Calculated properties

crystal	space group	theory	result
monoclinic Nb₃Pt₄Al₂	C2/m	r2SCAN	C44 69.3 GPa; C55 108 GPa; C66 86.4 GPa; C15 -27.0 GPa; C25 -10.2 GPa; C35 18.9 GPa
Mg6Rh5Ag	Cmmm	r2SCAN	C44 74.0 GPa; C55 73.9 GPa; C66 45.7 GPa
monoclinic C₇H₇MgNO₆	C2/c	r2SCAN+rVV10	C44 11.0 GPa; C55 7.8 GPa; C66 35.9 GPa; C15 -1.2 GPa; C25 -0.6 GPa; C35 2.9 GPa
tetragonal LaPt₃Ga₄	P4/mmm	r2SCAN	C11 168 GPa; C12 95.5 GPa; C13 116 GPa; C33 162 GPa; C44 33.0 GPa; C66 11.2 GPa
C28H38Cl2Cu2N2P2PtS2	P-1	r2SCAN+rVV10	C24 3.7 GPa; C25 2.9 GPa; C26 5.9 GPa; C34 0.4 GPa; C35 1.1 GPa; C36 1.6 GPa
rhombohedral Zr₂V₃Al	R-3m	r2SCAN	C11 150 GPa; C12 76.6 GPa; C13 68.1 GPa; C33 215 GPa; C44 57.4 GPa; C14 7.9 GPa
tetragonal SrCu₂S₂	I4/mmm	r2SCAN	C11 152 GPa; C12 27.2 GPa; C13 50.1 GPa; C33 135 GPa; C44 17.5 GPa; C66 22.0 GPa
C12H4B2Br2Cl4	C2/c	r2SCAN+rVV10	C11 28.9 GPa; C12 5.4 GPa; C13 9.9 GPa; C22 18.3 GPa; C23 8.0 GPa; C33 20.4 GPa